DFT results

## As4S4 (C2/c, No. 15)
r2SCAN+rVV10 results
volumetric mass density: 3.54 g/cm^3
ΔE vs. competing phases: -8 meV atom⁻¹
cohesion energy: 3.23 eV/atom
experiment: As4S4 (α, P21/c): density 3.5 g/cm³ (298 K)

## Li(NH3)B3H8 (Cc)
r2SCAN+rVV10 results
convex hull distance ΔE_hull: 78 meV atom⁻¹
cohesion energy: 3.46 eV/atom
volumetric mass density: 0.80 g/cm^3

## NaGeBiTe3 (P3m1), (11-20) surface, 6.5 Å film
DFT-PBEsol results
E_vac − E_VBM: 4.62 eV

## InSbS3 (Pnma, No. 62), Mg replacing In (Mg_In)
DFT-HSE06 results
remark: further charges may be stable
trap level E_t − E_v (+3/-1): 0.67 eV
trap depth E_c − E_t (+3/-1): 1.48 eV

## Sn3Pd2CoMg3 (P-62m, No. 189)
DFT-r2SCAN results
shear modulus: 40.2 GPa
Young's modulus: 105 GPa
Poisson's ratio σ: 0.31
volumetric mass density: 7.17 g/cm^3
incompressibility K: 89.2 GPa
universal elastic anisotropy (A_U): 0.23

## CuP3O8 (C2/m, No. 12), conduction electrons
r2SCAN + spin-orbit coupling results
maximum PF/τ at 300 K with a Seebeck coefficient of at least 100 μV/K in magnitude: 3.6 ×10¹⁰ W/(m K² s)
maximum PF/τ at 600 K with a Seebeck coefficient of at least 100 μV/K in magnitude: 10 ×10¹⁰ W/(m K² s)
maximum PF/τ at 900 K with a Seebeck coefficient of at least 100 μV/K in magnitude: 26 ×10¹⁰ W/(m K² s)

## TlK6Br8 (P-31m, No. 162)
DFT-HSE06 results
calculated smallest direct band-gap energy E_g,dir: 0.81 eV
calculated band gap with SOC: 0.79 eV

## RhPtBa2N2 (Pmmm, No. 47)
DFT-r2SCAN results
unscreened free-electron (Drude) plasma energy: 4.59 eV
smallest principal Drude plasma energy ħω_p: 1.55 eV
solar absorptivity of the opaque material: 50 %
luminous transmittance T_lum for a 10 nm thin film: 62 %
mean interband ε″ (800–2500 nm): 9.5